First-principles data

Formula; Space group; Functional; Result
KBaSb; P-62m; N12; "cell volume V 362.2 Å³; number of formula units Z 3"
Co2FeNi; P4mm; EAM (force field); "cell volume V 44.75 Å³; number of formula units Z 1; volume per atom 11.19 Å³"
V3Zn; Pm-3n; DFT-r2SCAN; "unit cell volume 110.2 Å³; number of formula units Z 2; volume per atom 13.78 Å³"
Y4In3GaO12; P-1; DFT-r2SCAN; "volume of the conventional unit cell 250.1 Å³; number of formula units Z 1; volume per atom 12.50 Å³"